Computed values

[DFT (LDA)] B1 HgTe: conventional cell volume = 211.8 Å³, number of atoms in the cell = 8
[DFT-PBE] NaAg₄Br₅ in C2/m: conventional cell volume = 506.9 Å³, number of atoms in the cell = 20
[PET-OMat-S (machine-learned potential)] PbCdSe2 in R-3m: conventional cell volume (hexagonal axes, 12 atoms) = 321.0 Å³
[rev-vdW-DF2] ZrSeTe in C2/m (remark: doubtful: it relaxed to a cell whose proportions differ from the given one's by over 8%): conventional cell volume = 334.4 Å³, number of atoms in the cell = 12, volume per atom = 27.87 Å³
[DFT-r2SCAN] ScP₂ in P2₁/c: conventional cell volume = 205.0 Å³, number of atoms in the cell = 12
[DFT-r2SCAN] Ga₃NPAs in P3m1: conventional cell volume (6 atoms) = 107.8 Å³, volume per atom = 17.97 Å³
[DFT-PBE] Li₄SrTe₃ in R3̄m: conventional cell volume (hexagonal axes) = 643.2 Å³, number of atoms in the cell = 24
[PET-OMat-S+D3(BJ) (machine-learned potential)] LaAlSe₃ in I4̄m2: conventional cell volume = 291.7 Å³, number of formula units Z = 2
[DFT-PBE] BaCdFeH6 in F-43m: conventional cell volume (36 atoms) = 402.0 Å³
[SevenNet-l3i5 (machine-learned potential)] Ti₂Ru₂NiCuAl₂ in P4̄m2: conventional cell volume = 110.0 Å³, number of formula units Z = 1
[DFT-r2SCAN] Sc₂Pt₂Al in Immm: conventional cell volume = 182.1 Å³, number of formula units Z = 2, volume per atom = 18.21 Å³
[MACE-MPA-0 (machine-learned potential)] SrCo₂GeP in I4mm: conventional cell volume = 175.2 Å³, number of formula units Z = 2
[r2SCAN+rVV10] GePN₃ in Pna2₁: conventional cell volume = 235.4 Å³, number of atoms in the cell = 20
[r2SCAN+SOC] ordered Mo₀.₅W₀.₅Al₂ in Cmmm: conventional cell volume = 182.2 Å³, number of atoms in the cell = 12
[r2SCAN+rVV10] CrSe2 in P63/mmc: conventional cell volume = 121.9 Å³, number of formula units Z = 2
[PET-OMat-S (machine-learned potential)] Rb₂YScS₄ in P3̄m1: conventional cell volume = 209.2 Å³, number of atoms in the cell = 8